r2SCAN run on Mg4Pd15Sn in P4/mmm finished: unscreened free-electron (Drude) plasma energy = 4.09 eV, smallest eigenvalue of the unscreened plasma frequency tensor = 3.62 eV, quasi-static Q_LSPR (−ε_1/ε_2) at 633 nm = 0.26, opaque-surface solar absorptance α_sol = 33 %, visible transmittance T_vis at a film thickness of 10 nm = 23 %, spectral extent of optical hyperbolicity = 0.00 eV
r2SCAN run on TaPd5Al4 in P4/mmm finished: unscreened free-electron (Drude) plasma energy = 6.72 eV, smallest eigenvalue of the unscreened plasma frequency tensor = 5.83 eV, lowest volume plasmon energy E_p = 17.74 eV, quasi-static Q_LSPR (−ε_1/ε_2) at 633 nm = 1.0, opaque-surface solar absorptance α_sol = 31 %, visible transmittance T_vis at a film thickness of 10 nm = 53 %
r2SCAN run on YRu2RhC in P4/mmm finished: unscreened free-electron (Drude) plasma energy = 4.48 eV, smallest eigenvalue of the unscreened plasma frequency tensor = 3.97 eV, lowest volume plasmon energy E_p = 8.01 eV, opaque-surface solar absorptance α_sol = 48 %, visible transmittance T_vis at a film thickness of 10 nm = 21 %, spectral extent of optical hyperbolicity = 0.00 eV
r2SCAN run on Hf2ZrCu in P4/mmm finished: unscreened free-electron (Drude) plasma energy = 3.20 eV, smallest eigenvalue of the unscreened plasma frequency tensor = 2.37 eV, lowest volume plasmon energy E_p = 16.78 eV, quasi-static Q_LSPR (−ε_1/ε_2) at 633 nm = 0.18, opaque-surface solar absorptance α_sol = 38 %, visible transmittance T_vis at a film thickness of 10 nm = 23 %
r2SCAN run on Ta3MoCo2 in Fmm2 finished: unscreened free-electron (Drude) plasma energy = 3.29 eV, smallest eigenvalue of the unscreened plasma frequency tensor = 3.17 eV, lowest volume plasmon energy E_p = 20.99 eV, opaque-surface solar absorptance α_sol = 38 %, visible transmittance T_vis at a film thickness of 10 nm = 15 %, spectral extent of optical hyperbolicity = 0.00 eV
r2SCAN run on Ba2Zn4GaAl3 in P-4m2 finished: unscreened free-electron (Drude) plasma energy = 5.24 eV, smallest eigenvalue of the unscreened plasma frequency tensor = 4.53 eV, lowest volume plasmon energy E_p = 11.21 eV, quasi-static Q_LSPR (−ε_1/ε_2) at 633 nm = 0.21, opaque-surface solar absorptance α_sol = 39 %, visible transmittance T_vis at a film thickness of 10 nm = 26 %
r2SCAN run on Zr2Zn2Ga in Cmmm finished: unscreened free-electron (Drude) plasma energy = 3.33 eV, smallest eigenvalue of the unscreened plasma frequency tensor = 3.00 eV, lowest volume plasmon energy E_p = 15.92 eV, opaque-surface solar absorptance α_sol = 46 %, visible transmittance T_vis at a film thickness of 10 nm = 26 %, spectral extent of optical hyperbolicity = 0.00 eV
r2SCAN run on Sc3Ag in Imma finished: unscreened free-electron (Drude) plasma energy = 1.47 eV, smallest eigenvalue of the unscreened plasma frequency tensor = 1.31 eV, lowest volume plasmon energy E_p = 12.29 eV, quasi-static Q_LSPR (−ε_1/ε_2) at 633 nm = 0.14, opaque-surface solar absorptance α_sol = 46 %, visible transmittance T_vis at a film thickness of 10 nm = 32 %